Computed values

When CuTa$_{3}$O$_{8}$ (Ibam) is calculated with r²SCAN, the bulk modulus B is 222 GPa.
We ran r²SCAN on YCuBN (P4/nmm) and found that its bulk modulus B is 170 GPa.
When Ca2Pt2Li (Immm) is calculated with PET-OMat-S (machine-learned potential), the bulk modulus B is 66 GPa.
When KRuF$_{6}$ (R$\bar{3}$) is calculated with PBEsol, the bulk modulus B is 2 GPa.
When Bi$_{2}$SbSe$_{4}$ (C2/m) is calculated with r²SCAN+rVV10, the bulk modulus B is 41 GPa.
When AgZn$_{3}$InS$_{5}$ (P1) is calculated with r²SCAN, the bulk modulus B is 70 GPa.
When TbCuGe (P6$_{3}$mc) is calculated with PBEsol, the bulk modulus B is 98 GPa.
We ran MACE-MPA-0 (machine-learned potential) on CoNiAl$_{4}$O$_{8}$ (F$\bar{4}$3m) (remark: not the ground state) and found that its bulk modulus B is 189 GPa.
When BaFe$_{2}$O(PO$_{4}$)$_{2}$ (Pnma) is calculated with r²SCAN+U, the bulk modulus B is 77 GPa.
We ran PET-MAD-S 1.6 (machine-learned potential) on Cs$_{2}$MgSnCl$_{6}$ (Fm$\bar{3}$m) and found that its bulk modulus B is 29 GPa.
We ran r²SCAN on Y$_{5}$ScMg$_{4}$ (P4/mmm) and found that its bulk modulus B is 44 GPa.
We ran r²SCAN+U on BaMo$_{2}$O$_{3}$(PO$_{4}$)(P$_{2}$O$_{7}$) (Cc) and found that its bulk modulus B is 58 GPa.
When BaLaAu$_{2}$Sn$_{2}$ (P$\bar{3}$m1) is calculated with r²SCAN, the bulk modulus B is 56 GPa.
We ran r²SCAN+rVV10 on SrPt (P6$_{3}$/mmc) and found that its bulk modulus B is 65 GPa.
We ran r²SCAN on WCrSi$_{4}$ (P4/mmm) and found that its bulk modulus B is 222 GPa.
We ran LDA on Rb3Ga2As2 (Immm) and found that its bulk modulus B is 27 GPa.
When BaLa$_{2}$Ga$_{6}$ (P6/mmm) is calculated with r²SCAN, the bulk modulus B is 61 GPa.
When SnB2ZrS3O3 (P1) is calculated with PBEsol, the bulk modulus B is 29 GPa.
We ran PET-MAD-S 1.6 (machine-learned potential) on Hf$_{5}$Se$_{4}$ (I4/m) and found that its bulk modulus B is 85 GPa.
We ran PET-OMAD-S (machine-learned potential) on Sc2SbAs (P4/mmm) and found that its bulk modulus B is 76 GPa.
We ran HSE06 on LaPd$_{2}$Al (R$\bar{3}$m) and found that its bulk modulus B is 88 GPa.
When BaSrNi$_{2}$As$_{4}$ (Amm2) is calculated with r²SCAN, the bulk modulus B is 76 GPa.
We ran r²SCAN on Zr$_{4}$BiAs$_{2}$P (P$\bar{6}$m2) and found that its bulk modulus B is 119 GPa.
We ran r²SCAN+rVV10 on CsMo$_{3}$Se$_{3}$ (P6$_{3}$/m) and found that its bulk modulus B is 36 GPa.